First-principles data

Calculations on the cubic antiperovskite Na3OCl(100)/cubic InP(110) interface with r²SCAN+rVV10 yield a work of separation of 1.09 J/m², a shortest distance across of 2.07 Å and an interface dipole of -1.50 eV. Calculations on the pyrochlore Bi2Ru2O7(111)/fcc Cu(111) interface with r²SCAN+rVV10 yield a work of separation of 1.88 J/m², a shortest distance across of 2.00 Å and a contact potential of 0.56 eV. With r²SCAN+rVV10, we obtain for the trigonal Pr2O3(01-11)/chalcopyrite AgGaTe2(110) interface a work of separation of 0.753 J/m², a shortest distance across of 1.85 Å and an interface dipole of -1.32 eV. With r²SCAN+rVV10, we obtain for the cubic BeSe(110)/cubic ZnSe2(110) interface a work of separation of 0.46 J/m², a shortest distance across of 2.25 Å and an interface dipole of 0.15 eV. Calculations on the tetragonal Ta2Ni(101)/hexagonal NbSe2(0001) interface with r²SCAN+rVV10 yield a work of separation of 2.64 J/m², a shortest distance across of 2.28 Å and a contact potential of -1.37 eV. With r²SCAN+rVV10, we obtain for P63/mmc K3As(0001) on Pnma Ca2Si(100) a work of separation of 0.764 J/m², a shortest distance across of 2.99 Å and an interface dipole of -1.17 eV. With r²SCAN+rVV10, we obtain for P63/mmc PtSb(10-10) on I4/m Ga2Te5(101) (remark: this method failed a lab check: work of separation) a work of separation of 0.681 J/m². With r²SCAN+rVV10, we obtain for the fcc Cu(111)/cubic TbHg(111) interface a work of separation of 2.42 J/m², a shortest distance across of 2.57 Å and a contact potential of 1.08 eV. With r²SCAN+rVV10, we obtain for Cmce P(010) on F-43m GaSb(100) a work of separation of 0.44 J/m², a shortest distance across of 2.70 Å and an interface dipole of 0.04 eV. Calculations on Cu(111) on TiO2-terminated SrTiO3(001) (cubic perovskite structure) with r²SCAN+rVV10 (remark: this method failed a lab check: a work of adhesion's change between two substrates) yield a work of separation of 1.02 J/m², a work of adhesion (at most twice the metal's surface energy) of 1.02 J/m² and a contact angle of 117 degrees. With r²SCAN+rVV10, we obtain for the body-centered cubic Ta(111)/trigonal Mg4Ta2O9(0001) interface (remark: this method failed a lab check: work of separation) a work of separation of 1.74 J/m². Calculations on the hexagonal Pr(0001)/zircon-type HfSiO4(101) interface with r²SCAN+rVV10 (remark: this method failed a lab check: work of separation) yield a work of separation of 1.65 J/m². Calculations on Ru(0001) on Si-terminated La2SiO5(010) (X1 oxyorthosilicate structure) with r²SCAN+rVV10 (remark: this method failed a lab check: a work of adhesion's change between two substrates) yield a work of separation of 1.18 J/m², a work of adhesion (at most twice the metal's surface energy) of 1.18 J/m² and a contact angle of 129 degrees. With r²SCAN+rVV10, we obtain for Rh(111) on LiNbO3(11−20) (lithium niobate structure) (remark: this method failed a lab check: a work of adhesion's change between two substrates) a work of separation of 1.27 J/m², a work of adhesion (at most twice the metal's surface energy) of 1.27 J/m² and a contact angle of 122 degrees. With r²SCAN+rVV10, we obtain for the hexagonal NbN(10-10)/hexagonal Nb3Se4(10-10) interface, coincidence cell 2 a work of separation of 1.41 J/m², a shortest distance across of 2.03 Å and a contact potential of 1.92 eV. Calculations on P63/mmc PdTe(10-10) on P63/mmc LaSeF(10-10), fit 3 with r²SCAN+rVV10 (remark: this method failed a lab check: work of separation) yield a work of separation of 0.297 J/m². Calculations on Fd-3m Si(110) on Ia-3 Ho2O3(110) with r²SCAN+rVV10 yield a work of separation of 2.00 J/m², a shortest distance across of 1.68 Å and an interface dipole of 2.87 eV. Calculations on the hexagonal WS2(0001)/chalcopyrite AgAlTe2(103) interface with r²SCAN+rVV10 yield a work of separation of 0.21 J/m², a shortest distance across of 2.68 Å and an interface dipole of -0.34 eV. With r²SCAN+rVV10, we obtain for the monoclinic Nb2Se3(10-1)/cubic NaF(100) interface (remark: this method failed a lab check: work of separation) a work of separation of 0.313 J/m². With r²SCAN+rVV10, we obtain for the hexagonal TiSe(10-10)/hexagonal Zr(10-10) interface a work of separation of 2.54 J/m², a shortest distance across of 2.56 Å and a contact potential of 0.15 eV. Calculations on Fm-3m ZrO2(110) on F-43m YNiBi(110) with r²SCAN+rVV10 yield a work of separation of 1.87 J/m², a shortest distance across of 2.05 Å and an interface dipole of -1.39 eV. With r²SCAN+rVV10, we obtain for P63/mmc Nb4AlC3(0001) on P-3m1 Ag2F(01-11) a work of separation of 3.02 J/m², a shortest distance across of 2.11 Å and a contact potential of -0.05 eV. With r²SCAN+rVV10, we obtain for P-3m1 SrMg2As2(10-11) on Fm-3m GeTe(100) a work of separation of 0.708 J/m², a shortest distance across of 2.66 Å and an interface dipole of -1.16 eV. With r²SCAN+rVV10, we obtain for I-42d MgGeAs2(001) on R-3m NiCl2(0001) a work of separation of 0.248 J/m², a shortest distance across of 2.55 Å and an interface dipole of -0.690 eV. With r²SCAN+rVV10, we obtain for the cubic SrCl2(111)/cubic HfO2(110) interface, coincidence cell 3 a work of separation of 0.831 J/m², a shortest distance across of 2.45 Å and an interface dipole of 1.25 eV. Calculations on F-43m AlAs(100) on P-3m1 MgBe2N2(10-11) with r²SCAN+rVV10 yield a work of separation of 0.91 J/m², a shortest distance across of 1.90 Å and an interface dipole of 2.18 eV. Calculations on the cubic TaC(100)/orthorhombic AlGaN2(010) [wurtzite (10-10)] interface with r²SCAN+rVV10 (remark: this method failed a lab check: work of separation) yield a work of separation of 1.73 J/m². With r²SCAN+rVV10, we obtain for P-3m1 Ge2Sb2Te5(0001) on P63/mmc MoS2(0001) a work of separation of 0.286 J/m², a shortest distance across of 3.55 Å and an interface dipole of -0.165 eV. With r²SCAN+rVV10, we obtain for F-43m AlSb(111)B on P63/mmc WSe2(0001) a work of separation of 0.357 J/m², a shortest distance across of 2.53 Å and an interface dipole of 0.522 eV. Calculations on the rhombohedral Sb2Te3(0001)/trigonal SnS2(0001) interface with r²SCAN+rVV10 yield a work of separation of 0.24 J/m², a shortest distance across of 3.58 Å and an interface dipole of -0.53 eV. With r²SCAN+rVV10, we obtain for the body-centered cubic W(100)/cubic VN(100) interface a work of separation of 3.71 J/m² and a shortest distance across of 2.08 Å. With r²SCAN+rVV10, we obtain for P-4m2 AlInP2(001) [zincblende (100)] on I41/a BaMoO4(001) a work of separation of 0.80 J/m², a shortest distance across of 2.37 Å and an interface dipole of 1.11 eV.